* TiO2-B: LDA+U conventional cell volume 285.4 Å³, number of formula units Z 8
* cubic SnO2 (Pa-3): SevenNet-0 (machine-learned potential) conventional cell volume 138.7 Å³, number of formula units Z 4
* V4B2SnGe (P-6m2): SCAN volume of the unit cell 103.6 Å³, number of formula units Z 1
* ordered ZnIn0.5Al1.5O4 (Cm): GGA-PBEsol cell volume (28 atoms) 293.4 Å³
* Zr3W3Zn4 (Amm2): GGA-PBE unit cell volume (20 atoms) 343.6 Å³
* Sr3ZrTi2O9 (P-3m1): rigid-ion Morse (force field) cell volume V 191.9 Å³, number of atoms in the cell 15
* Sr4AgTi3O12 (Im-3m): r²SCAN unit cell volume (Z = 2) 488.0 Å³
* Sr2Zr7O16 (P-31m): r²SCAN unit-cell volume (25 atoms) 321.0 Å³
* kesterite-type Cu2ZnGeS4: HSE volume of the conventional unit cell 302.9 Å³, number of formula units Z 2
* MnGeO4 (Cmmm): r²SCAN+U volume of the unit cell 111.6 Å³, number of atoms in the cell 12, volume per atom 9.300 Å³
* Ta5Te2 (I4/mmm): rVV10 conventional cell volume (Z = 2) 307.2 Å³, volume per atom 21.94 Å³
* ScY2Ga2N5 (Imm2): r²SCAN conventional cell volume (Z = 2) 292.3 Å³, volume per atom 14.61 Å³
* HfTiCCl2 (P2_1/m): GGA-PBEsol conventional cell volume (10 atoms) 172.4 Å³
* In4PAs3 (Pc): LDA volume of the conventional unit cell (16 atoms) 424.5 Å³
* Ac4N2S3 (C2/m): HSE volume of the conventional unit cell 504.7 Å³, number of atoms in the cell 18
* ordered Cd0.75Zn0.25S0.75Se0.25 (P3m1): LDA cell volume V (8 atoms) 189.2 Å³